* ordered Ta0.5Nb0.5N (space group Pm), ordered, space group Pm, 33% unlike pairs: SevenNet-0 (machine-learned potential) total energy with respect to the Pmm2 configuration with 25% unlike-atom pairs -0.980 meV atom⁻¹